Formula, Symmetry, System, Functional, Result
C15H13FN2S, P-1, -, r²SCAN+rVV10 shifted to the HSE06 gap, threshold energy for direct absorption of 1 per micrometer 3.64 eV; calculated E_onset − E_g 0.04 eV; threshold energy for direct absorption of 10 per micrometer 3.77 eV; direct contribution to the absorption coefficient at 589 nm 0.00 per μm; ideal PCE at 0.5 μm absorber thickness (direct transitions only) 0.8 %
ZrScY2, "Amm2, #38", -, r2SCAN, bulk modulus of elasticity 47.2 GPa
tetragonal scheelite VBiO4, "I4_1/a, #88", "ε_[001] = -3%, uniaxial", r²SCANh, calculated direct band gap 3.275 eV
TmTlTe2, "R-3m, #166", -, r²SCAN+rVV10, volume 33.2 Å3/atom